First-principles data

When Sc2NiBi (Amm2) is calculated with r2SCAN+rVV10, the unit cell volume (Z = 2) is 166.7 Å³ and the volume per atom is 20.83 Å³.